Computed values

TaNiB (space group Pnma, No. 62) by r2SCAN → unit cell volume 130.1 Å³, number of formula units Z 4, volume per atom 10.84 Å³
Sc3NbO (space group Pm-3m, No. 221) by r2SCAN → unit cell volume (Z = 1) 86.85 Å³
CaAl2Te4 (space group I422, No. 97) by B1WC → unit cell volume (Z = 2) 425.1 Å³
Tl2SnS3 (space group P-1, No. 2) by r2SCAN+rVV10 → unit-cell volume 341.9 Å³, number of atoms in the cell 12
RbMn4AsSe3 (space group Amm2, No. 38) by r2SCAN+rVV10 → cell volume V (18 atoms) 492.5 Å³
La4Zn3Sb8 (space group P-4m2) by r2SCAN+rVV10 → unit cell volume (Z = 1) 408.9 Å³
Sc2TiC2Bi2 (space group R-3m, No. 166) by r2SCAN+D4 → unit cell volume (hexagonal axes) 393.8 Å³, number of formula units Z 3
LiRhSe2 (space group R3m, No. 160) by r2SCAN → cell volume (hexagonal axes) 237.4 Å³, number of formula units Z 3, volume per atom 19.78 Å³